{"formula": "FeGe2", "sg": "I4/mcm", "case": "-2.4% uniaxial strain along [001]", "xc": "PBEsol+DMFT", "electronic heat capacity coefficient γ [mJ/(mol K²)]": 32.07}
{"formula": "N₆Nd₃Pr₂Pu", "sg": "C2/m, no. 12", "xc": "r2SCAN", "remark": "4f levels left out", "energy above hull [meV/atom]": 0.0, "states at Fermi level [per eV per atom]": 0.29, "unenhanced Sommerfeld coefficient [mJ/(mol K²)]": 8.3, "density [g/cm³]": 8.52, "net moment without 4f moments [μB per formula unit]": 4.38}
{"formula": "CrHf3Se8", "sg": "R-3m", "xc": "r²SCAN+rVV10", "isochoric heat capacity (50 K) [J/(mol K)]": 103, "isochoric heat capacity (100 K) [J/(mol K)]": 209, "isochoric heat capacity (200 K) [J/(mol K)]": 271, "isochoric heat capacity (298 K) [J/(mol K)]": 286, "isochoric heat capacity (600 K) [J/(mol K)]": 296, "isochoric heat capacity (1000 K) [J/(mol K)]": 298}
{"formula": "Pd6Sn2As", "sg": "P-62m", "xc": "r2SCAN", "energy above hull [meV/atom]": 0.0, "cohesive energy [eV/atom]": 4.27, "states at Fermi level [per eV per atom]": 0.20, "unenhanced Sommerfeld coefficient [mJ/(mol K²)]": 4.23, "density [g/cm³]": 10.61, "formation energy with spin-orbit coupling [eV/atom]": -0.492}
{"formula": "PRhY", "sg": "I4₁md, no. 109", "xc": "r2SCAN", "energy above hull [meV/atom]": 9, "cohesive energy [eV/atom]": 5.71, "states at Fermi level [per eV per atom]": 0.44, "unenhanced Sommerfeld coefficient [mJ/(mol K²)]": 3.15, "density [g/cm³]": 6.68}
{"formula": "Ag₂Ca₂Zn", "sg": "P4/mbm, no. 127", "xc": "r2SCAN", "energy above hull [meV/atom]": 87, "cohesive energy [eV/atom]": 2.49, "states at Fermi level [per eV per atom]": 0.53, "unenhanced Sommerfeld coefficient [mJ/(mol K²)]": 6.25, "density [g/cm³]": 4.99}
{"formula": "NiZn", "xc": "r2SCAN", "volume change on forming from the elements [%]": -7.31, "heat of formation [kJ/mol]": -49.0, "energy above competing phases [kJ/mol]": -30, "Young's modulus [GPa]": 187, "bulk modulus [GPa]": 170, "shear modulus [GPa]": 71}
{"formula": "BaIrIn2", "sg": "Cmcm", "xc": "r2SCAN", "energy above hull [meV/atom]": 0.0, "cohesive energy [eV/atom]": 3.99, "states at Fermi level [per eV per atom]": 0.48, "unenhanced Sommerfeld coefficient [mJ/(mol K²)]": 4.48, "density [g/cm³]": 8.81, "formation energy with spin-orbit coupling [eV/atom]": -0.494}
{"formula": "AgAs₂O₂Y₂Zn", "sg": "P4̄m2, no. 115", "xc": "r2SCAN", "vibrational entropy (50 K) [J/(mol K)]": 36.0, "vibrational entropy (100 K) [J/(mol K)]": 96.0, "vibrational entropy (200 K) [J/(mol K)]": 192.0, "vibrational entropy (298 K) [J/(mol K)]": 260.0, "vibrational entropy (600 K) [J/(mol K)]": 391.2, "vibrational entropy (1000 K) [J/(mol K)]": 491.2}
{"formula": "Fe₃Ni₁₃", "sg": "P4/mmm, no. 123", "xc": "r²SCAN, harmonic, at constant volume", "harmonic heat capacity at 298 K by r2SCAN [J/(mol K)]": 365}
{"formula": "Co₆CuNi₃(010) slab", "sg": "Amm2, no. 38", "case": "slab thickness = 12.3 Å", "xc": "PBEsol+DMFT", "electronic heat capacity coefficient γ [mJ/(mol K²)]": 218.9}
{"formula": "Fe₃Ir₈", "sg": "C2/m, no. 12", "xc": "PBEsol+DMFT", "electronic heat capacity coefficient γ [mJ/(mol K²)]": 54.23}